First-principles data

Q: What does PBEsol give for TaZr₂B₆ [P6/mmm]?
A: The ρ(300 K) is 6 μΩ·cm.

Task: estimate the r2SCAN+rVV10 result for InGeTe₃ [R3̄].
Answer: magnetic moment 0.0 μ_B/atom

Task: estimate the HSE06 result for K4OIBr [I4mm].
Answer: computed VBM–CBM gap 2.4 eV

Q: What does r2SCAN give for In₂Pt₉Mo [P4/mmm]?
A: The DOS at the Fermi level (SOC included) is 0.42 per eV per atom.

Q: What does r2SCAN give for CuIr₈Y₃ [R3m]?
A: The volume per atom is 17 Å3/atom.

Q: What does r2SCAN give for Y₂SiP₄O₁₅ [P2₁2₁2]?
A: The formation energy per atom is -2.9 eV per atom.

Task: estimate the r2SCAN+U result for Mn₂Ba₄NaO₉ [P321].
Answer: μ0M 0.24 T and DOS spin polarization at EF 100 %

Q: What does r2SCAN give for a Fe₈Mn(301) slab [I4/mmm]?
A: The surface energy per unit area is 2.4 J m⁻².

Task: estimate the r2SCAN result for ZrInCuSe₃ [Cmcm].
Answer: modulus of rigidity (G) 20.9 GPa, tensile modulus 53.0 GPa, Poisson coefficient 0.27, calculated density 5.98 g cm⁻³, K 35.7 GPa and elastic anisotropy (universal index) 3.3

Task: estimate the PET-MAD-S 1.6 (machine-learned potential) result for Sn₄AgAu₂ [R3̄m].
Answer: bulk elastic modulus 70 GPa

Q: What does r2SCAN give for Ga₅Cu₂Sr [Immm]?
A: The width of the photon-energy range with hyperbolic dispersion is 0.00 eV and the interband ε2 averaged over 800–2500 nm is 43.

Q: What does r2SCAN give for Ti3Ta2Mn3 [Immm]?
A: The volume per atom is 15 Å3/atom.

Q: What does r2SCAN give for Y₄PS₃ [I4/mmm]?
A: The abs. cross section per particle volume (small sphere in water, 400–700 nm) is 43 μm²/μm³ and the abs. cross section per particle volume (small sphere in water, 700–1350 nm) is 5.1 μm²/μm³.

Q: What does r2SCAN+rVV10 give for C₅H₉LuN₂O₈ [C222₁]?
A: The per-atom electron population of the occupied Lu(4f) states is 14, the centre of gravity of the occupied Lu 4f states with respect to the top of the valence band is -1.51 eV, the per-atom electron population of the occupied C(2p) states is 2.0, the centre of gravity of the occupied C 2p states with respect to the top of the valence band is -5.60 eV, the per-atom electron population of the occupied O(2p) states is 4.7 and the centre of gravity of the occupied O 2p states with respect to the top of the valence band is -2.71 eV.

Task: estimate the r2SCAN+rVV10 result for VTi₃Te₆ [R3̄].
Answer: bulk elastic modulus 46 GPa

Task: estimate the r2SCAN+U result for NpFeMgO₆ [P3̄1c].
Answer: formation energy relative to the convex hull 146 meV per atom, calculated density 6.66 g cm⁻³ and formation enthalpy with spin-orbit coupling -2.462 eV per atom